First-principles data

| formula | symmetry | case | theory | remark | result | experimental value |
|---|---|---|---|---|---|---|
| Cs1 Li2 Rb1 Te2 | P4mm | - | vdW-DF | - | V/N 36 A^3/atom | - |
| Hf1 In3 Zr2 | Cmmm | - | r2SCAN | - | Zr NQCC (absolute value) 23.1 MHz; highest-frequency Zr NQR line 6.91 MHz | - |
| Ni1 Pd2 Ti1 | P6_3/mmc | neutral nickel-site vacancy | r2SCAN | - | M_tot(with vacancy) − M_tot(pristine) 0.00 μB | - |
| C4H6LiN3O6 | P-1 | - | HSE06 | - | calculated Eg^dir 5.14 eV; calculated band gap with SOC 5.02 eV | - |
| YVO4 | I41/amd | - | HSE06 | - | calculated VBM–CBM gap 4.5 eV | band gap 3.5 eV |
| Ir1 K1 S1 Se1 | P-3m1 | (10-10) surface plane | r2SCAN | - | surface energy 0.6 J m⁻² | - |
| P6_3/mmc YCuO2(10-10)/Pnma GeS(100) junction | - | - | r2SCAN+rVV10 | - | work per unit area to separate the interface into two free surfaces 0.518 J m⁻²; shortest interatomic distance across the interface 2.09 Å; interface dipole (ID) -0.331 eV | - |
| Ba4In2O7 | Cmcm | - | r2SCAN+rVV10 | has imaginary modes; without LO-TO splitting | highest phonon wavenumber at q = 0 (without LO–TO splitting) 686 cm^-1 | - |
| ordered InTe0.5Se0.5 | P-6m2 | - | HSE06+D3 | - | calculated direct band gap 0.719 eV | - |
| manganese perrhenate | C2/m | - | HSE06 | - | calculated Eg^dir 3.71 eV; calculated band gap with SOC 3.70 eV | - |
| F2 In1 V1 | R-3m | - | r2SCAN+U+rVV10 | - | 2p orbital population per F atom (occupied states) 5.6; fluorine 2p band centre (filled states only, Fermi level at zero) -8.29 eV | - |
| Zr6PtAl2 | P-62m | - | r2SCAN | - | elastic stiffness constant C11 193 GPa; elastic stiffness constant C12 83.9 GPa; elastic stiffness constant C13 73.1 GPa; elastic stiffness constant C33 180 GPa; elastic stiffness constant C44 58.6 GPa | - |
| Co1 F4 Mg1 | I4_1md | - | r2SCAN+U | - | largest magnetic moment from the spin density integrated over an atomic sphere 2.64 μB; avg. spin splitting (VBM − 1 eV to VBM) 0.034 eV; average spin splitting within 1 eV above the conduction band minimum 0.014 eV; energy by which the best altermagnetic configuration is favored over the best non-altermagnetic one 0.5 meV per magnetic atom | - |
| Al1 Mg1 Zr1 | P-62m | - | r2SCAN | - | absorption cross section per unit volume of a small sphere in water from 400 to 700 nm 16 μm²/μm³; absorption cross section per unit volume of a small sphere in water from 700 to 1350 nm 4.6 μm²/μm³ | - |
| Co1 Ga3 Zr2 | P6_3/mmc | - | r2SCAN | - | interband part of Im ε(ω) at a photon energy of 0.5 eV 36; interband part of Im ε(ω) at a photon energy of 0.75 eV 44; interband part of Im ε(ω) at a photon energy of 1 eV 45; interband part of Im ε(ω) at a photon energy of 1.25 eV 33; interband part of Im ε(ω) at a photon energy of 1.5 eV 23; interband part of Im ε(ω) at a photon energy of 2 eV 19 | - |
| 4H-carborundum | - | silicon-site aluminum paired with carbon-site nitrogen | HSE06 | - | binding energy Eb for (Al_Si-N_C)^0 from Al_Si^-1 + N_C^+1 (isolated defects minus complex) 1.06 eV | - |